Computed values

At the r2SCAN meta-GGA level, BiScIn$_2$O$_6$ (R3, rhombohedral) shows a Fröhlich coupling constant α for electrons of 2.84, a polaronic binding energy of a conduction electron of 192 meV, an electron polaron mass of 2.7 m₀, a hole–LO-phonon Fröhlich coupling α$_h$ of 4.92, a polaron binding energy for holes of 344 meV and an average energy of the polar longitudinal-optic modes of 65 meV.

According to r2SCAN meta-GGA, ScAu6Zn6 (Immm) has a reflectance at 450 nm of 60 %, a reflectance at 550 nm of 65 %, a reflectance at 633 nm of 70 % and a reflectance at 650 nm of 70 %.

According to GAM, In$_2$Al$_2$PAs$_3$ (P3m1, trigonal) has a heat of formation of 0.1 eV atom⁻¹.

According to r2SCAN+rVV10 shifted to the HSE06 gap, KRaVS$_4$ (P2$_1$/m, monoclinic) has a refractive index n for 589 nm light polarised at 31° to the c axis of 2.40, a principal refractive index at 589 nm (13° from a) of 2.53 and a real part of the refractive index for E ∥ b at 589 nm of 2.57.

At the r2SCAN+U level, CsIn$_2$NpBr$_6$ (R3, rhombohedral) shows an E_above_hull of 50 meV atom⁻¹ and a volumetric mass density of 4.21 g/cm³.

According to r2SCAN meta-GGA, TaV$_2$Fe$_3$ (P4/mmm, tetragonal) has an elastic stiffness C11 of 248 GPa, an elastic stiffness C12 of 82.8 GPa, an elastic stiffness C13 of 81.4 GPa, an elastic stiffness C33 of 265 GPa, an elastic stiffness C44 of 88.8 GPa and an elastic stiffness C66 of 79.4 GPa.

According to HSE06 hybrid DFT, In$_3$GaO$_6$ (Ia-3, cubic) has a computed lowest direct bandgap of 2.87 eV, a volumetric mass density of 6.94 g/cm³ and a formation energy ΔE$_{cp}$ relative to the most competing phases of 45 meV atom⁻¹.

At the r2SCAN+rVV10 level, SnGeSe$_2$ (Pmn2$_1$, orthorhombic) (at 300 K) shows a κ$_L$ of 2.3 W/m·K, a monoisotopic lattice thermal conductivity of 2.4 W/m·K, a lattice thermal conductivity κ$_L$ for 100 nm grains of 1.8 W/m·K, a lattice thermal diffusivity of 1.5 mm²/s, a volumetric specific heat at constant volume of 1.58 MJ/(m³ K) and a heat-capacity-weighted anharmonic phonon linewidth as a percentage of frequency of 1.4.

According to r2SCAN and r2SCAN+rVV10, beta-CdIn$_2$Se$_4$ (I-4, tetragonal) has a maximum polar LO phonon wavenumber of 233 1/cm.

At the r2SCANh level, AgCuHgSnTe$_4$ (I-4, tetragonal) shows a computed lowest direct bandgap of 0.31 eV, a volumetric mass density of 6.52 g/cm³ and a formation energy ΔE$_{cp}$ relative to the most competing phases of -1 meV atom⁻¹.

At the PBEsol+DMFT level, Na2AlNiO4 (P2/m) (remark: not the ground state) shows a maximum long-time d-shell magnetic moment in the paramagnetic phase of 0.974 Bohr magnetons, a maximum instantaneous local moment of a d shell of 1.378 Bohr magnetons and a quasiparticle mass enhancement factor m*/m$_b$ of 3.694.

According to r2SCAN meta-GGA, Ba$_2$InRuO$_6$ (Fm-3m, cubic) has a computed VBM–CBM gap of 1.3 eV.

According to r2SCAN+rVV10, OsC$_3$O$_3$I$_2$ (C2/m, monoclinic) has an elastic stiffness C44 of 3.3 GPa, an elastic stiffness C55 of 9.2 GPa, an elastic stiffness C66 of 6.8 GPa, an elastic stiffness C15 of 0.1 GPa, an elastic stiffness C25 of -0.2 GPa and an elastic stiffness C35 of -1.2 GPa.

According to r2SCAN meta-GGA, Sr$_2$MgPd$_4$As$_3$ (P-4m2, tetragonal) has a reflectance at 450 nm of 32 %, a reflectance at 550 nm of 51 %, a reflectance at 633 nm of 53 % and a reflectance at 650 nm of 53 %.

According to r2SCAN+U, rodolicoite (FePO$_4$) (at 300 K) has a wavenumber below which modes carry 50% of the heat in a polycrystal with 100 nm grains of 55 1/cm.

At the r2SCAN meta-GGA level, NbNi$_3$Si$_2$ (C2/m, monoclinic) shows an imaginary part of the dielectric constant due to interband transitions at 3 eV of 15 and an imaginary part of the dielectric constant due to interband transitions at 5 eV of 10.

According to r2SCAN meta-GGA, ThTi2O6 (C2/c) has a ν of the strongest IR band of 276 1/cm, an intensity of the strongest IR band of 2583 km/mol, an infrared intensity sum of 13854 km/mol and a maximum polar LO phonon wavenumber of 815 1/cm.

At the PET-MAD-S 1.6 (machine-learned potential) level, L12 TiRh$_3$ (+3% uniaxial strain along [111]) (remark: without LO-TO splitting) shows a highest Γ-point phonon frequency of 233 1/cm.

At the HSE06 hybrid DFT level, RbNaNpF6 (P-31c) shows a computed VBM–CBM gap of 4.2 eV.

According to r2SCAN+U, ZnMnTeO$_6$ (P-31c, trigonal) (at 600 K) has an intragrain lattice thermal conductivity along a for a grain size of 100 nm of 3.7 W/m·K, a κ$_L$ along b in a single 100 nm grain of 3.7 W/m·K and a grain-interior phonon thermal conductivity parallel to c at 100 nm grain size of 2.2 W/m·K.

At the DFT (PBEsol) level, MgSnPAs (Cc, monoclinic) shows a heat of formation of -0.3 eV atom⁻¹.

At the HSE06 hybrid DFT level, Ba$_2$N$_6$BrF (Pm, monoclinic) shows a volumetric mass density of 3.855 g/cm³, a nearest-neighbor distance averaged over all atoms of 1.799 Å, a lattice parameter a of 5.803 Å, a unit-cell edge length b of 4.273 Å, a length of lattice vector c of 7.955 Å and a conventional unit-cell parameter β of 92.26 °.

According to r2SCAN+rVV10, Na$_2$Pb$_2$S$_3$ (C2/m, monoclinic) has a heat of formation of -0.9 eV atom⁻¹.

According to HSE06 hybrid DFT, La$_2$CoSnO$_6$ (P2$_1$/c, monoclinic) has a computed lowest direct bandgap of 4.31 eV and a computed band gap including spin-orbit coupling of 4.30 eV.

According to r2SCAN+rVV10, YAgTeS (R-3m, rhombohedral) has a shortest Y–S distance of 2.69 Å and a shortest Ag–Te distance of 2.83 Å.

According to r2SCAN with HSE06 band edges, Li on Mg's site in MgBeO2 (Pna21) (remark: further charges may be stable) has a (0/-) level relative to the valence band maximum of 1.84 eV and a (0/-) level's depth below the conduction band minimum of 4.71 eV.

At the HSE06 with spin–orbit coupling level, the Al$_{0.5625}$Ga$_{0.4375}$As/In$_{0.1875}$Al$_{0.8125}$As$_{0.875}$P$_{0.125}$ interface on a (001) AlAs substrate shows an electron barrier from Al$_{0.5625}$Ga$_{0.4375}$As into In$_{0.1875}$Al$_{0.8125}$As$_{0.875}$P$_{0.125}$ of -0.188 eV, a hole barrier from Al$_{0.5625}$Ga$_{0.4375}$As into In$_{0.1875}$Al$_{0.8125}$As$_{0.875}$P$_{0.125}$ of 0.151 eV, a computed energy gap of Al$_{0.5625}$Ga$_{0.4375}$As of 1.948 eV and a computed energy gap of In$_{0.1875}$Al$_{0.8125}$As$_{0.875}$P$_{0.125}$ of 1.911 eV.

At the r2SCAN meta-GGA level, Sc$_2$IrAl$_3$ (P6$_3$/mmc, hexagonal) shows a ⟨q$_{Bader}$⟩(Sc) of 1.49 e, a ⟨q$_{Bader}$⟩(Ir) of -4.60 e and a ⟨q$_{Bader}$⟩(Al) of 0.54 e.

According to r2SCAN meta-GGA, BaCa$_7$F$_{16}$ (Fm-3m, cubic) has a heat of formation of -4.2 eV atom⁻¹.

At the r2SCAN meta-GGA level, the (001) KCuHfS$_3$ surface (Cmcm, orthorhombic) shows a surface formation energy of 0.5 J/m2.

At the r2SCAN meta-GGA level, Pt$_6$CdAg$_3$ (Pm, monoclinic) shows a D(E) averaged from about 0.4 eV below to about 0.4 eV above E$_F$ of 0.638 states/eV per atom, a Hill shear modulus of 59.96 GPa, a Hill-averaged Young's modulus of 163.1 GPa, a maximum phonon frequency at Γ (simulation cell) of 207.2 1/cm, a Pt$_3$Ag$_2$–Pt$_3$Cd$_2$ mixing energy (R-3m endmembers as reference) of -20.42 meV atom⁻¹ and a Poisson's ratio (Hill) of 0.360.

According to r2SCAN+rVV10, CaIn$_2$Se$_4$ (Cccm, orthorhombic) has a m$_e$* of 0.50 m₀.